First-principles data

The (100) face of B32 lithium aluminide (outermost layer LiAl, subsurface LiAl) was studied in r2SCAN meta-GGA, where its work function equals 3.8 eV.

Within r2SCAN meta-GGA, Ca2Cu2Al (space group C2/c) is found to have a colour CIELAB (L*) of 87, a colour CIELAB (a*) of -1, a colour CIELAB (b*) of 3 and a colour CIELAB (C*) of 4.

Within r2SCAN+rVV10, KRb₂Se₄U (space group P2/m) is found to have a nearest neighbours (U–Se) of 2.67 Å, a nearest neighbours (K–Se) of 3.20 Å and a nearest neighbours (Rb–Se) of 3.32 Å.

Within r2SCAN+U and HSE06, GaMnO₆Ta (space group P4₂nm) (remark: signs depend on the cell's orientation) is found to have a piezoelectric strain coefficient (d15) of -3.2 pC/N, a piezoelectric strain coefficient (d31) of -0.9 pC/N and a piezoelectric strain coefficient (d33) of 0.9 pC/N.

Within r2SCAN meta-GGA, barium bismuth oxyborate (BaBiBO₄) (space group P2₁/m) is found to have an electron mass (along a) of 0.44 m_e, an electron mass (along b) of 0.59 m_e and an electron mass (normal to the ab plane) of 3.5 m_e.

Within r2SCAN meta-GGA, Cu2Cr3AsS8 (space group R-3m) is found to have a plasma frequency of 1.81 eV, a rms Fermi velocity of 2.32 ×10⁵ m/s, a resistivity times mean free path of 38.9 ×10⁻¹⁶ Ω m², a lowest plasma frequency of 1.57 eV, a highest plasma frequency of 2.22 eV and a resistivity times mean free path along best axis of 28.3 ×10⁻¹⁶ Ω m².

Within r2SCAN+U, the (111) surface of FeO (space group C2/m) (ending in FeO over FeO) is found to have a surface energy of 1.5 J/m2.

Within DFT-LDA, the (001) face of Ba₅Sb₄ (space group Cmce) (film 4.5 angstroms in thickness) is found to have a surface ionization energy of 2.3 eV.

The (0001) face of silicon oxide phosphate (Si₅O(PO₄)₆) (space group R3̄) was studied in r2SCAN+rVV10 (remark: may be polar), where its surface energy equals 1.7 J/m2.

Within r2SCAN meta-GGA, Mg₄Zr (space group I4/mmm) is found to have a reflectance (450 nm) of 74 %, a reflectance (550 nm) of 76 %, a reflectance (633 nm) of 64 % and a reflectance (650 nm) of 64 %.

Se₂SnZn (space group P3m1) was studied in rev-vdW-DF2, where its elastic constant C33 equals 28.36 GPa, its elastic constant C44 equals 7.77 GPa and its Poisson's ratio (Hill average) equals 0.294.

LiBiHfS4 (space group Imma) was studied in HSE06 hybrid DFT, where its computed least direct gap equals 1.85 eV, its computed band gap with spin-orbit coupling equals 1.80 eV and its computed least direct gap with spin-orbit coupling equals 1.81 eV.

Within r2SCAN meta-GGA, AgMgPt₂ (space group I4/mmm) is found to have a colour CIELAB (L*) of 80, a colour CIELAB (a*) of 3, a colour CIELAB (b*) of 5 and a colour CIELAB (C*) of 5.

GaOSbSr (space group P6₃mc) was studied in HSE06+SOC, where its undoped Seebeck coefficient (a, 900 K) equals -47 μV/K.

Within optPBE-vdW, a substitutional Cl impurity at the Se site in HfS₂Se₂Ta (space group P3̄m1) (substituted fraction x = 1/8) is found to have a density of states within about 0.4 eV of the Fermi level of 0.327 states/eV per atom.

YTaGa (space group P4/nmm) was studied in r2SCAN meta-GGA, where its states at Fermi level with spin-orbit coupling equals 0.37 per eV per atom.

Within r2SCAN meta-GGA, YZrRh2 (space group P4/mmm) is found to have a volume of 19 Å³/atom.

Within r2SCAN meta-GGA, the (010) surface of ZnGa2GeN4 (space group Pmn21) is found to have a surface energy of 1.8 J/m2.

A substitutional Au impurity at the Al site in Al₄₀O₆₀ glass (at.%) (averaged over sites, Fermi level at the valence band maximum, both Au and Al referenced to their fcc phases) was studied in r2SCAN meta-GGA (remark: the same calculation in HSE06 failed its lab check; a learned potential made the glass), where its formation energy (charge +1) equals 9.45 eV, its formation energy (charge 0) equals 9.51 eV, its formation energy (charge -1) equals 11.15 eV and its formation energy (charge -2) equals 13.23 eV.

Within r2SCAN meta-GGA, NbNi4As2 (space group P42/mnm) is found to have a shear modulus of 68 GPa and a Young's modulus of 184 GPa.

Bi₆MgO₁₅P₂ (space group C2) was studied in r2SCAN+SOC, where its valence spin splitting equals 2 meV, its conduction spin splitting equals 27 meV and its conduction spin splitting coefficient α equals 0.15 eV Å.

Within r2SCAN+U, F₇O₅V₄ (space group P1) is found to have an energy above hull of 28 meV/atom and a density of 3.46 g/cm³.

Within r2SCAN meta-GGA, the (101̄0) face of BiO₂Sc (space group P6₃/mmc) is found to have an adsorption energy of whole H2 in r2SCAN of -0.13 eV.

Within r2SCAN meta-GGA, CuO₈RhS₂ (space group C2/m) is found to have a spin polarisation of current of 100 %.

Within HSE06+SOC, a Zn₀.₁₈₇₅Mg₀.₈₁₂₅Se/Hg₀.₆₈₇₅Zn₀.₁₂₅Cd₀.₁₈₇₅S heterostructure grown on InP(001) is found to have an electron barrier from the first layer into the second of -1.760 eV, a hole barrier from the first layer into the second of -0.571 eV, a computed first layer's gap of 3.220 eV and a computed second layer's gap of 0.889 eV.

Within HSE06 hybrid DFT, CaPd₂ (space group Imma) is found to have a computed band gap of 0.0 eV.

MgTaRu2 (space group Fm-3m) was studied in r2SCAN meta-GGA, where its plasma frequency equals 5.02 eV, its rms Fermi velocity equals 4.57 ×10⁵ m/s and its resistivity times mean free path equals 9.36 ×10⁻¹⁶ Ω m².

Within r2SCAN+rVV10, Ba₃In₂O₆ (space group I4/mmm) is found to have an elongation of the equilibrium shape of 1, a flatness of the equilibrium shape of 1.1, a share of the equilibrium shape on its main form of face of 45 %, a mean surface energy of the equilibrium shape of 0.94 J/m², a formation energy of a 5 nm particle of -2.348 eV per atom and a sphericity of the equilibrium shape of 0.915.

Within r2SCAN meta-GGA, Ag₂IrLa₄Pt (space group P2/m) is found to have a states at the Fermi level of 0.71 per eV per atom.

Within r2SCAN meta-GGA, BFeW (space group Pnma) is found to have a mean on site force constant (W) of 274 N/m, a mean on site force constant (Fe) of 254 N/m and a mean on site force constant (B) of 183 N/m.

Within r2SCAN+rVV10, I41/amd Mo2N(001) on R3m Sb2TeSe2(0001) (remark: this method failed a lab check: work of separation) is found to have a work of separation of 1.44 J/m².

Within r2SCAN meta-GGA, IrSSe₂Y₄ (space group Imma) is found to have an electrons per atom (filled shells, S 3p) of 4.7 and a band centre from the Fermi level (filled shells, S 3p) of -5.04 eV.